Simulation summary

r2SCAN meta-GGA gives tetragonal CuGaAl$_{2}$ (space group P4/mmm, tetragonal) a copper 3d occupation number per atom of 9.7, a Cu 3d-band center vs. E$_{F}$ (occupied states) of -4.10 eV, a gallium 4s occupation number per atom of 1.2, a Ga 4s-band center vs. E$_{F}$ (occupied states) of -5.46 eV, a gallium 4p occupation number per atom of 2.0 and a Ga 4p-band center vs. E$_{F}$ (occupied states) of -4.54 eV. r2SCAN+rVV10 with HSE06 band edges predicts that orthorhombic BaCu$_{2}$Se$_{2}$(001) on tetragonal BaTe$_{3}$(101) has a valence band offset ΔE$_{v}$ (positive if lower in BaTe$_{3}$) of 0.0733 eV and a conduction band offset ΔE$_{c}$ (positive if lower in BaTe$_{3}$) of 0.380 eV.